Computed values

Calculations on Zr3PtPdNiAl3 (P-6) with MACE-MPA-0 (machine-learned potential) yield a unit-cell volume (Z = 1) of 155.6 Å³.
Calculations on AgIr2Cu (P4/mmm) with PET-OMat-S (machine-learned potential) yield a volume of the unit cell (Z = 1) of 58.70 Å³ and a volume per atom of 14.67 Å³.
With r2SCAN meta-GGA, we obtain for BaSr3Ag (Pm-3m) a unit-cell volume of 256.2 Å³ and a number of atoms in the cell of 5.
Calculations on TaMo3Ni2 (Fmm2) with GGA-PBEsol yield a conventional cell volume (24 atoms) of 338.0 Å³.
Calculations on Mg5ZnS2Te4 (P3m1) with HSE06 hybrid DFT yield a cell volume V of 347.5 Å³ and a number of atoms in the cell of 12.
Calculations on BaCdHf7O16 (R3) with r2SCAN0 yield a unit-cell volume (hexagonal axes, Z = 3) of 931.5 Å³.
With r2SCAN meta-GGA, we obtain for FrRb2PtO4 (Immm) a unit-cell volume (16 atoms) of 352.6 Å³.
With r2SCAN meta-GGA, we obtain for Dy3GaO6 (Cmc21) a unit cell volume of 527.6 Å³ and a number of atoms in the cell of 40.
Calculations on BeHg2Zn2Te5 (R3m) with PET-OMat-S (machine-learned potential) yield a unit cell volume (hexagonal axes, Z = 3) of 929.8 Å³ and a volume per atom of 30.99 Å³.
Calculations on Sc2Re3Si4 (P41212) with r2SCAN meta-GGA yield a conventional cell volume of 539.3 Å³, a number of atoms in the cell of 36 and a volume per atom of 14.98 Å³.
Calculations on TiNb2Mo3 (Cmmm) with r2SCAN meta-GGA yield a unit-cell volume of 196.3 Å³ and a number of formula units Z of 2.
With r2SCAN+D4, we obtain for (C4H4N2)(Br2) (C2/m) a unit cell volume (Z = 2) of 328.1 Å³.
Calculations on Ba3Pd3Zn3CdSi2 (Cm) with N12 yield a volume of the conventional unit cell of 571.2 Å³, a number of formula units Z of 2 and a volume per atom of 23.80 Å³.
Calculations on WZ indium phosphide with RPBE+D3 yield a unit cell volume (4 atoms) of 104.4 Å³.
With MACE-MPA-0 (machine-learned potential), we obtain for GeSi3O8 (C2) a volume of the unit cell (24 atoms) of 376.9 Å³ and a volume per atom of 15.70 Å³.
Calculations on CsKRb2Te2 (P-3m1) with r2SCAN-L yield a unit cell volume of 254.7 Å³ and a number of formula units Z of 1.
Calculations on CdAt2 (I-42d) with rev-vdW-DF2 yield a conventional cell volume of 543.9 Å³ and a number of formula units Z of 4.
Calculations on Zr4BN (P-4m2) with r2SCAN meta-GGA yield a cell volume (Z = 4) of 423.6 Å³ and a volume per atom of 17.65 Å³.
With GGA-PBEsol, we obtain for RuAu (Fddd) a unit cell volume of 239.9 Å³ and a number of atoms in the cell of 16.
With r2SCAN+rVV10, we obtain for La4SnSbS2 (P2/m) a cell volume of 241.2 Å³ and a number of atoms in the cell of 8.
With r2SCAN meta-GGA, we obtain for CaMgGe2 (I4/mmm) a unit-cell volume (8 atoms) of 167.8 Å³.
Calculations on Pt2Ni2AgRu3 (P1) with GGA-PBEsol (remark: doubtful: it relaxed to a cell whose proportions differ from the given one's by over 8%) yield a volume of the unit cell of 214.7 Å³, a number of atoms in the cell of 16 and a volume per atom of 13.42 Å³.
With r2SCAN meta-GGA, we obtain for Pt2Si (I4/mmm) a unit cell volume of 92.66 Å³ and a number of formula units Z of 2.
With r2SCAN+U, we obtain for NiP3O9 (Pbcm) a unit-cell volume (Z = 4) of 741.0 Å³.